Computed values

Within GGA-PBEsol, ordered Si0.875Ge0.125 (P-43m, no. 215) is found to have a max. Γ phonon freq. (computed cell) of 497.1 1/cm and an alloy formation energy referenced to the Fd-3m phases of germanium and silicon of 7.238 meV/atom.
Measurements on Au (Fm-3m) find a Poisson's ratio of 0.42 (fcc), a longitudinal speed of sound of 3240 m/s (293 K, hard-drawn), a transverse speed of sound of 1.2 km/s (approximate) and a Debye temperature of 170 K (approximate). Within GGA-PBEsol, Au is found to have a max. Γ phonon freq. (computed cell) of 149.2 1/cm, a Hill-averaged Poisson ratio of 0.434, a polycrystalline P-wave velocity of 3.284 km/s, a transverse acoustic velocity v_T in polycrystalline form of 1.123 km/s and an elastic-constant Debye temperature T_D of 147.9 K.
A15 Nb3Ga was studied in PET-OMat-S (machine-learned potential), where its max. Γ phonon freq. (computed cell) equals 186.8 1/cm.
Within PET-OMat-S+D3(BJ) (machine-learned potential), B4SbP3 (P-43m, no. 215) is found to have a max. Γ phonon freq. (computed cell) of 785.9 1/cm and an alloy formation enthalpy from the F-43m parent compounds BP and BSb of 120.6 meV/atom.
Within GGA-PBEsol, ordered AlSb0.5P0.5 (P-4m2, no. 115) is found to have a max. Γ phonon freq. (computed cell) of 383.3 1/cm and an alloy formation enthalpy from the F-43m parent compounds AlP and AlSb of 70.39 meV/atom.
ZnAl2O4 spinel was studied in GGA-PBEsol, where its max. Γ phonon freq. (computed cell) equals 754.5 1/cm.
KNa3O2 (Pn-3m) was studied in GGA-PBE, where its max. Γ phonon freq. (computed cell) equals 397.4 1/cm and its alloy formation enthalpy from the Fm-3m parent compounds Na2O and K2O equals 74.34 meV/atom.
ordered InAs0.25P0.75 (P-43m, no. 215) was studied in GFN1-xTB (tight binding), where its max. Γ phonon freq. (computed cell) equals 329.7 1/cm and its alloy formation enthalpy from the F-43m parent compounds InP and InAs equals -19.45 meV/atom.